Q: What does r2SCAN+rVV10 give for Ge(110) on top of IrF$_{3}$(10$\bar{1}$4)?
A: The interfacial work of separation is 2.87 J/m², the shortest distance across the interface is 1.91 angstrom and the interface dipole is -2.82 eV.